Computed values

* tetragonal VCuNaO4 (P4322): PBE+U unit cell volume (Z = 4) 314.4 Å³
* alpha-AlH3: revPBE+D3(BJ) cell volume V (hexagonal axes) 182.9 Å³, number of atoms in the cell 24, volume per atom 7.622 Å³
* tetragonal Ga6PtK (P4/mmm): r²SCAN+rVV10 conventional cell volume 155.8 Å³, number of atoms in the cell 8
* orthorhombic SnHfS4 (Pmma): r2SCAN unit cell volume (Z = 2) 298.8 Å³
* rhombohedral Ni2CuTeO6 (R3): MACE-MPA-0 (machine-learned potential) volume of the unit cell (hexagonal axes) 324.7 Å³, number of formula units Z 3
* tetragonal Ga3Al3AgSr (P4mm): HSE12s unit cell volume 165.3 Å³, number of formula units Z 1
* tetragonal MnZn3S4 (I-42m): r2SCAN cell volume V 321.9 Å³, number of atoms in the cell 16, volume per atom 20.12 Å³
* NbVSi (Pnma): PBEsol cell volume (12 atoms) 172.8 Å³